C17H15ClO5 in P-1
functional: r2SCAN with spin–orbit coupling
energy separation of the spin-split valence bands: 0.00 meV
linear spin-splitting coefficient for holes: 0.00 eV Å
spin splitting of the conduction band: 0.00 meV
conduction-band spin-splitting constant α: 0.00 eV Å